Calculated properties

Q: What does DFT (r2SCAN) give for tetragonal Eu5Nb4VO20 [I41/a] (remark: the magnetic order is undecided)?
A: The net moment is 30.0 μB/formula unit.

Q: What does DFT (PBEsol) give for tetragonal MnCoGe [I4mm] (remark: another spin order may be lower)?
A: The net moment is 2.89 μB/formula unit.